DFT results

HfFeGa5 (P4/mmm) was studied in r²SCAN, where its magnetic moment equals 0.00 μ_B/atom.
Within LDA, CoIrRu4 (P3m1, trigonal) (under uniaxial strain of -2.4% in the [11-20] direction) is found to have a magnetic moment of 0.21 μ_B/atom.
Cr2Zr (Fd-3m, cubic) (using the TaCr2 cell parameters) was studied in PBEsol, where its magnetic moment equals 0.00 μ_B/atom.
The (110) surface of Fe3Co2Ni (P4mm) (3.5 Å film) was studied in HSE06, where its magnetic moment equals 2.37 μ_B/atom.
Within r²SCAN, FeGaLiTi (F-43m, cubic) is found to have a magnetic moment of 0.33 μ_B/atom.
Within r²SCAN, N3OZr4 (Pm-3m, cubic) is found to have a magnetic moment of 0.00 μ_B/atom.
AgPdTi2 (Fm-3m, cubic) was studied in PBEsol, where its magnetic moment equals 0.20 μ_B/atom.
chromium(II) fluoride (P2_1/c, monoclinic) was studied in r2SCAN+U, where its magnetic moment equals 1.33 μ_B/atom.
Within r²SCAN, Na5O4Pu (C2/m, monoclinic) is found to have a magnetic moment of 0.00 μ_B/atom.
Within r²SCAN, Ba2O5Se (Pnma, orthorhombic) is found to have a magnetic moment of 0.00 μ_B/atom.
Within HSE06+D3, BaTe2Tl2 (R-3m, rhombohedral) is found to have a magnetic moment of 0.00 μ_B/atom.
BrCl6Ir (C2/c, monoclinic) was studied in r2SCAN+rVV10, where its magnetic moment equals 0.00 μ_B/atom.